Within r2SCAN+U, Sr3ZnCoO6 (space group C2/c) (at 300 K) is found to have a heat-carrier mean free path (median) of 22 nm, a median velocity of the phonons responsible for heat conduction of 3.4 km/s and a median lifetime of heat-carrying phonons of 6.0 ps.
Within r2SCAN+rVV10 with HSE06 band edges, interstitial S in HfSnS3 (space group Pnma) (remark: further charges may be stable) is found to have a ZPL position for hole capture by a center of charge -2 of 0.98 eV, a Franck–Condon relaxation energy on hole trapping by the -2 charge state of 0.43 eV, a mean phonon energy Eph for capture of a hole by the -2 charge state of 23 meV, a S (Huang–Rhys, lower bound) for h⁺ capture at q = -2 of 18.8, a classical barrier for nonradiative hole capture in charge state -2 of 0.17 eV and an Eem (radiative h⁺ capture, initial charge -2) of 0.55 eV.
BaSrZrNbO6 (space group F-43m, No. 216) was studied in r2SCAN+rVV10, where its volume equals 13.9 Å³ per atom.
Zr3VSe8 (space group R-3m) was studied in HSE06, where its calculated electronic band gap equals 0.00 eV.